DFT results

When NaInCu2O4 in Amm2 is calculated with PBE+D3, the cell volume (16 atoms) is 193.2 Å³. When W5O12 in Aem2, orthorhombic is calculated with DFT (r2SCAN), the cell volume (Z = 4) is 797.6 Å³ and the volume per atom is 11.73 Å³. We ran PET-OMat-S (machine-learned potential) on Y2Mn3CoSi4 in P-4m2, tetragonal and found that its cell volume (10 atoms) is 154.4 Å³ and its volume per atom is 15.44 Å³. We ran hybrid DFT (HSE06) on MgTi2O4 in Cmcm, orthorhombic and found that its cell volume is 271.8 Å³, its number of atoms in the cell is 28 and its volume per atom is 9.707 Å³. We ran PET-OMat-S (machine-learned potential) on Fe8Ag in I4/mmm and found that its cell volume (Z = 2) is 222.4 Å³. When c-zirconium oxide is calculated with PW91, the cell volume is 132.4 Å³ and the number of formula units Z is 4. When double perovskite Ca2AlTaO6 is calculated with DFT (r2SCAN), the cell volume is 221.0 Å³ and the number of atoms in the cell is 20. When Rh3Co2Ru2Ti in Pmm2 is calculated with DFT (PBEsol), the cell volume is 104.1 Å³ and the number of formula units Z is 1. We ran PET-MAD-S 1.6 (machine-learned potential) on Sc2SSe2 in C2/m, monoclinic and found that its cell volume is 463.1 Å³ and its number of atoms in the cell is 20. When ZnAu2Al in Cm, monoclinic is calculated with DFT (r2SCAN), the cell volume is 128.8 Å³, the number of atoms in the cell is 8 and the volume per atom is 16.10 Å³. We ran SevenNet-l3i5 (machine-learned potential) on Ti2SnO6 in C222 and found that its cell volume (18 atoms) is 388.3 Å³. When LaGa2 in P6/mmm, hexagonal is calculated with DFT (PBE), the cell volume is 72.48 Å³ and the number of formula units Z is 1. When PtOF2 in Pca21, orthorhombic is calculated with SevenNet-l3i5+D3(BJ) (machine-learned potential), the cell volume (16 atoms) is 183.9 Å³. When Y3RhIr2In2Ge in Amm2, orthorhombic is calculated with DFT (r2SCAN), the cell volume is 366.3 Å³ and the number of formula units Z is 2. We ran vdW-DF-cx on Pt3PO4F3 in R3, rhombohedral and found that its cell volume (hexagonal axes, Z = 3) is 496.7 Å³ and its volume per atom is 15.05 Å³. We ran DFT (r2SCAN) on NaBa12Ag6 in Im-3, cubic and found that its cell volume (38 atoms) is 1776 Å³ and its volume per atom is 46.75 Å³. We ran DFT (PBE) on Mg2RhAg in Fm-3m, cubic and found that its cell volume (16 atoms) is 265.1 Å³. We ran r²SCAN-L on AgIn in P4/nmm, tetragonal and found that its cell volume (4 atoms) is 86.81 Å³. We ran HSE06+D3 on antimony arsenide in P63mc, hexagonal and found that its cell volume (Z = 2) is 131.0 Å³. We ran PET-OMat-S (machine-learned potential) on Ta4VMn5 in P4/mmm, tetragonal and found that its cell volume (10 atoms) is 139.0 Å³. When MgHg4Se5 in I-4m2, tetragonal is calculated with r²SCAN+rVV10, the cell volume is 567.6 Å³ and the number of formula units Z is 2. When ZrSn3S3Se5 in Pm, monoclinic is calculated with PET-OMat-S+D3(BJ) (machine-learned potential), the cell volume (Z = 1) is 292.4 Å³. When KBiHf2O6 in Pmm2, orthorhombic is calculated with MACE-MPA-0 (machine-learned potential), the cell volume (Z = 1) is 145.1 Å³. When MgVF5 in C2/c, monoclinic is calculated with DFT (PBEsol), the cell volume is 334.2 Å³, the number of formula units Z is 4 and the volume per atom is 11.93 Å³.